DFT results

Within Boltzmann equation in r²SCAN+rVV10, with Se's mass set to 32, Y2SnSe [I41/amd] (temperature: 300, mass of: Se, mass: 32.0) is found to have an average frequency-normalised phonon broadening at 300 K from Boltzmann transport in r2SCAN with a modified mass for one element of 1.21 %, a relative coherence contribution to the lattice thermal conductivity at 300 K (BTE, r2SCAN, one element's mass changed) of 1.72 %, a 4-phonon to total scattering rate ratio τ_4ph⁻¹/τ_tot⁻¹ for heat-carrying modes with one element's mass rescaled (phonon BTE, r2SCAN, 300 K) of 8.5 % and a phonon mean free path at 50% cumulative lattice thermal conductivity at 300 K (BTE, r2SCAN, one element's mass changed) of 56.7 nm. A vacancy on the barium sublattice in BaZnPF [P4/nmm, no. 129] was studied in HSE06, where its acceptor ionization energy (0/-) equals 0.05 eV, its trap depth E_c − E_t (0/-) equals 1.18 eV, its trap level E_t − E_v (-/2-) equals 0.19 eV and its trap depth E_c − E_t (-/2-) equals 1.04 eV. Zr₃NbN₄ [R3̄m, no. 166] was studied in r2SCAN, where its first-neighbor distance r(Nb–N) equals 2.24 Å and its first-neighbor distance r(Zr–N) equals 2.26 Å. CuMnCr₂O₆ [R3, no. 146] was studied in r²SCAN+U, where its first-neighbor distance r(Mn–O) equals 1.91 Å, its first-neighbor distance r(Cr–O) equals 1.96 Å and its first-neighbor distance r(Cu–O) equals 1.99 Å. WSeS on In2Se3-tet was studied in HSE06 with r²SCAN's spin-orbit shift, where its calculated energy gap of In₂Se₃-tet equals 1.50 eV and its calculated energy gap of WSeS equals 1.90 eV. Within r2SCAN, Si substituting for Ga (5-fold site) in La2Cu4Ga3Sn [C222] (1 in 9) is found to have an electronic DOS in a window of about ±0.4 eV centered on the Fermi energy of 0.464 states/eV per atom. Within r2SCAN, Bi₂MgHfO₆ [R3, no. 146] is found to have a shear elastic modulus of 37.6 GPa, a modulus of elasticity of 98.6 GPa, a lateral contraction ratio ν of 0.31, a theoretical density of 8.78 g/cc, a K of 84.1 GPa and an A^U of 3.0. Within mBJ, GaAl₂BN₄ [I4̄2m, no. 121] (-3% biaxial strain in the (001) plane, other dimensions held) is found to have a calculated minimum direct energy gap of 4.672 eV.